DFT results

SnSiO4 [Cmmm, #65] by r2SCAN -> unit cell volume 118.6 Å³, number of formula units Z 2, volume per atom 9.882 Å³
intermetallic Ti2Ta7Ir11 [P4/mmm, #123] by PBE -> unit cell volume (Z = 1) 314.4 Å³, volume per atom 15.72 Å³
strontium aluminum fluoride (SrAlF6) [Fm-3m, #225] by PET-MAD-S 1.6 (machine-learned potential) -> unit cell volume 592.7 Å³, number of atoms in the cell 32, volume per atom 18.52 Å³
Li2VNbSe6 [P4/m] by PBEsol -> unit cell volume 209.8 Å³, number of formula units Z 1